DFT results

## Mg2Fe2Se5 (space group P2/c)
r2SCAN+rVV10 results
formation energy: -0.8 eV/atom

## IrPtBi6 (space group C2/m)
r2SCAN+rVV10 results
formation energy: -0.1 eV/atom

## Li2ZnSnS4 (space group Pmn21)
DFT (r2SCAN) results
formation energy: -1.1 eV/atom

## Y7Cu16TiO32 (space group P1)
r2SCAN+U results
formation energy: -1.9 eV/atom

## Rb2Tl2Te2Se (space group C2/m)
r2SCAN+rVV10 results
formation energy: -0.7 eV/atom

## Ba2NiFe10Sn2O22 (space group P-3m1)
r2SCAN+U results
formation energy: -1.9 eV/atom

## Ca3LaMg8 (space group R3m)
DFT (r2SCAN) results
formation energy: -0.1 eV/atom

## Tm15S22 (space group C2/m)
DFT (r2SCAN) results
formation energy: -2.4 eV/atom

## V3GaB8 (space group P-6m2)
DFT (PBEsol) results
formation energy: -0.5 eV/atom

## MgCdZnTe3 (space group Imm2)
optPBE-vdW results
formation energy: -0.6 eV/atom

## Sn2Zn4SSe5 (space group Cm)
DFT (r2SCAN) results
formation energy: -0.6 eV/atom

## RbBaBi (space group P63/mmc)
hybrid DFT (HSE06) results
formation energy: -0.8 eV/atom

## Ag8SbP2 (space group C2/m)
DFT (r2SCAN) results
formation energy: 0.1 eV/atom

## HgIn2Te2 (space group P21/m)
r2SCAN+rVV10 results
formation energy: -0.3 eV/atom

## YBiIn2O6 (space group Pmc21)
r2SCAN+rVV10 results
formation energy: -2.3 eV/atom

## CaCd2Zn2S5 (space group R3m)
optB88-vdW results
remark: doubtful: it includes the strain energy of another functional's geometry
formation energy: -1.0 eV/atom

## niobium nitride (space group R-3m)
DFT (PBEsol) results
formation energy: -1.2 eV/atom
observed: NbN (ε, hexagonal, P63/mmc): formation enthalpy = -234 kJ/mol

## MnCo2 (space group Fd-3m)
DFT (r2SCAN) results
formation energy: -0.1 eV/atom

## Pr2Cu2O2TeSe (space group P4mm)
DFT (r2SCAN) results
formation energy: -2.0 eV/atom

## manganese dioxide (space group P63mc)
r2SCAN+U+rVV10 results
formation energy: -1.8 eV/atom
observed: MnO2 (phase not stated): formation enthalpy = -124.5 kcal/mol (298 K, crystalline)

## RuAuNi4Si6 (space group Pmm2)
DFT (PBEsol) results
formation energy: -0.4 eV/atom

## In4AlP4Sb (space group I-4m2)
hybrid DFT (HSE06) results
remark: doubtful: it includes the strain energy of another functional's geometry
formation energy: -0.3 eV/atom

## ZnAuB4C16N16 (space group C2/m)
r2SCAN+rVV10 results
formation energy: 0.3 eV/atom

## GdCu2Si2 (space group I4/mmm)
DFT (r2SCAN) results
formation energy: -0.6 eV/atom